| formula | symmetry | method | result |
|---|---|---|---|
| ε1-copper germanide | Pmmn | DFT (r2SCAN) | conventional cell volume 99.07 Å³; number of formula units Z 2; volume per atom 12.38 Å³ |
| Al6 Ga2 N1 P7 | Cm | PET-MAD-S 1.6+D3(BJ) (machine-learned potential) | unit cell volume 600.3 Å³; number of atoms in the cell 32; volume per atom 18.76 Å³ |
| Ag2CeN2 | P-3m1 | PET-OMat-S (machine-learned potential) | unit cell volume (5 atoms) 77.32 Å³ |
| DyMg7 | Pmmn | DFT (PBE) | cell volume (16 atoms) 383.2 Å³ |